First-principles data

MoMnFeZn [F-43m, No. 216], -4.5% biaxial strain parallel to (001) by PBEsol+DMFT -> computed energy gap 0.0 eV
Ti<sub>2</sub>CSi [P6<sub>3</sub>/mmc, No. 194] by AM05 -> DOS within ~0.4 eV of E<sub>F</sub> 0.370 states/eV per atom
HfVPt6 [P4/mmm] by r²SCAN -> bulk elastic modulus 248 GPa
CdBe<sub>3</sub>S<sub>3</sub>Se [Pmm2, No. 25] by DD-RSH-CAM -> computed direct band gap 4.217 eV
TiCuAl<sub>6</sub> [Fm-3m, No. 225] by LDA -> atomic volume 15 Å^3/atom
Co<sub>2</sub>Pd<sub>2</sub>Ni [I4mm, No. 107] by PBEsol -> atomic volume 12 Å^3/atom
Ni<sub>6</sub>ZnAl [P4/mmm, No. 123] by r²SCAN -> d ln M/d ln V 0.88, bulk modulus (K) 198 GPa
SrLa3Ni2O8 [Amm2] by r2SCAN+U -> valence-band effective DOS at 300 K 8.9e+19 per cm³, energy separation to the next valence band of the same spin 0.18 eV, energy distance to the opposite-spin VBM 0.78 eV
SrAgSi<sub>3</sub> [I4mm, No. 107], keeping the SrAgGe<sub>3</sub> lattice by r2SCAN-L -> computed energy gap 0.0 eV
CsKI<sub>2</sub> [P4/mmm, No. 123] by r2SCAN+rVV10 -> highest AO figure of merit for longitudinal acoustic waves 26.46 10⁻¹⁵ s³/kg, maximum Brillouin figure of merit n⁷p²/(ρv) 257.5 10⁻⁹ m² s/kg, dn_avg/dP 36.86 10⁻³ per GPa, maximum stress-optic constant C 8.60 per TPa
boron antimonide [F-43m, No. 216] by PBE -> formation energy 0.4 eV per atom
Ni<sub>2</sub>InGaO<sub>5</sub> [C2/m, No. 12] by r2SCAN+U (remark: the magnetic order is undecided) -> magnetization M 0.2 μB per atom
ScCoZn [Imma, No. 74], -2% biaxial strain parallel to (100) by r²SCAN -> unit cell dimension a 5.119 Å, lattice parameter b 5.065 Å, lattice parameter c 6.634 Å, mass density 6.537 g/cm³, average nearest-neighbor distance ⟨d<sub>NN</sub>⟩ 2.530 Å, shortest bond length from Co to its first coordination sphere 2.448 Å
CaMgSnO<sub>4</sub> [Imma, No. 74] by r²SCAN -> rms vibrational amplitude of calcium along a single axis at T = 298 K 0.081 Å, rms vibrational amplitude of magnesium along a single axis at T = 298 K 0.082 Å, rms vibrational amplitude of tin along a single axis at T = 298 K 0.068 Å, rms vibrational amplitude of oxygen along a single axis at T = 298 K 0.084 Å
CdI2-type palladium ditelluride, -1.5% biaxial strain parallel to (10-10) by PET-OMat-S (machine-learned potential) -> strain-induced change in total energy 3.411 meV/atom, mean in-plane stress (negative in compression) -1.473 GPa
Nb₂AuN [Cmcm] by r²SCAN -> total DOS at the Fermi energy calculated with SOC 0.50 per eV per atom
InAs<sub>1−x</sub>P<sub>x</sub> (x = 0.1875)/InAs<sub>1−x</sub>P<sub>x</sub> (x = 0.625) heterojunction, coherently strained to (001)-oriented GaAs<sub>0.1875</sub>Sb<sub>0.8125</sub> by HSE06 with spin–orbit coupling -> conduction band offset of the second layer with respect to the first layer 0.201 eV, valence band offset of the first layer with respect to the second layer 0.153 eV, computed E<sub>g</sub>(first layer) 0.489 eV, computed E<sub>g</sub>(second layer) 0.843 eV
BeGa<sub>2</sub>O<sub>4</sub> [Pnma, No. 62] by HSE06 -> computed minimum direct band gap 4.75 eV, computed energy gap including spin-orbit interaction 4.75 eV
Ba<sub>2</sub>Zn<sub>3</sub>Al<sub>4</sub>Sn [P-4m2, No. 115] by r²SCAN -> volume-specific absorption cross-section σ<sub>abs</sub>/V of a small sphere in H₂O (400–700 nm) 12 μm²/μm³, volume-specific absorption cross-section σ<sub>abs</sub>/V of a small sphere in H₂O (700–1350 nm) 6.2 μm²/μm³
Mg2Ni2Cu [P4/mbm] by r²SCAN -> ρλ product along the least favorable axis 30.3 ×10⁻¹⁶ Ω m²
ScFeCo<sub>2</sub> [R-3m, No. 166] by revTPSS -> formation energy -0.2 eV per atom
PaHTe<sub>2</sub> [R3m, No. 160] by r2SCAN+rVV10 -> average volume of protactinium atoms by Bader partitioning 19.9 Å3, average volume of hydrogen atoms by Bader partitioning 6.5 Å3, average volume of tellurium atoms by Bader partitioning 37.6 Å3
Ba<sub>5</sub>BiSbO<sub>2</sub> [P4/mmm, No. 123] by r2SCAN+rVV10 -> magnitude of the Sb quadrupole coupling constant 78.6 MHz, highest-frequency Sb NQR line 23.6 MHz, principal component of the electric field gradient at the oxygen site -1.04 ×10²¹ V/m², O-site field-gradient asymmetry parameter 0.00, magnitude of the O quadrupole coupling constant 0.643 MHz, highest-frequency O NQR line 0.193 MHz
CaGe<sub>4</sub>O<sub>9</sub> [C2, No. 5], native O interstitial by r2SCAN with HSE06 band edges -> (2+/+) charge transition level above the VBM 0.35 eV, (2+/+) charge transition level below the CBM 4.82 eV, (+/0) charge transition level above the VBM 2.11 eV, (+/0) charge transition level below the CBM 3.05 eV, (0/2−) charge transition level above the VBM 2.56 eV, (0/2−) charge transition level below the CBM 2.61 eV
Ba<sub>2</sub>LaNbO<sub>6</sub> [I4/m, No. 87], under uniaxial strain of -0.8% in the [100] direction by WC -> computed direct band gap 3.185 eV
LiNiOF<sub>2</sub> [P2<sub>1</sub>/c, No. 14] by r2SCAN+U -> atomic volume 10 Å^3/atom
Bi<sub>2</sub>MnInO<sub>6</sub> [P1, No. 1] by r2SCAN+U (remark: without LO-TO splitting) -> highest phonon wavenumber at q = 0 (without LO–TO splitting) 653 cm^-1
P63/mmc Zr2N2S(0001) on Pnma TaVO5(010) by r2SCAN+rVV10 with HSE06 band edges -> valence band offset of the film with respect to the substrate 2.83 eV, conduction band offset of the film with respect to the substrate 0.76 eV
SmYb<sub>4</sub>O(BO<sub>3</sub>)<sub>3</sub> [Cm, No. 8] by r²SCAN (remark: 4f levels left out) -> E above hull 49 meV/atom, mass density 7.50 g/cm³, formation energy per atom including spin-orbit coupling -3.119 eV per atom
Y2Ir3Al [R-3m], (10-11) surface, ending in half a plane of Y over Ir2Al by r²SCAN -> E<sub>vac</sub> − E<sub>F</sub> 2.9 eV
Hf2FePtSb2 [I-42d], +2.4% biaxial strain in the (001) plane by r²SCAN -> atomic volume 20 Å^3/atom
GdW<sub>3</sub>(N<sub>3</sub>)<sub>24</sub> [P3, No. 143] by r2SCAN+rVV10 (remark: the magnetic order is undecided) -> magnetization M 0.1 μB per atom